formula	space group	theory	result
CrCoAgF₆	Pc, No. 7	r2SCAN+U	conventional cell volume 232.4 Å³; number of formula units Z 2
Lu₂Ba₃Se₆	I4/mmm, No. 139	MACE-MPA-0 (machine-learned potential)	conventional cell volume 739.0 Å³; number of formula units Z 2
Ba2Pb2TaNb3O12	I4mm	DFT-PBEsol	conventional cell volume 533.9 Å³; number of formula units Z 2
AlIn₄Sb₅	R3m, No. 160	optB88-vdW	conventional cell volume (hexagonal axes, 30 atoms) 1065 Å³
Ge₂SSe	P4/mmm, No. 123	PET-OMAD-S (machine-learned potential)	conventional cell volume (4 atoms) 81.13 Å³; volume per atom 20.28 Å³
zinc-blende CdTe	F-43m	DFT (r2SCAN)	conventional cell volume 282.0 Å³; number of formula units Z 4
Tl2BiSbTe4	C2/m	DFT-PBEsol	conventional cell volume 529.3 Å³; number of formula units Z 2
Cu₁₁O₁₆As₂	P1̄, No. 2	DFT (r2SCAN)	conventional cell volume (Z = 1) 313.2 Å³
MgCd4Zn2Te7	Imm2	DFT (r2SCAN)	conventional cell volume 925.0 Å³; number of formula units Z 2; volume per atom 33.04 Å³
PdFe	R3̄m, No. 166	DFT-PBE	conventional cell volume (hexagonal axes, 6 atoms) 83.49 Å³
PbZnSSe	Pmm2	DFT-PBE	conventional cell volume (4 atoms) 106.6 Å³
GaInAsSb	P3m1	DFT-PBE	conventional cell volume (4 atoms) 119.3 Å³; volume per atom 29.83 Å³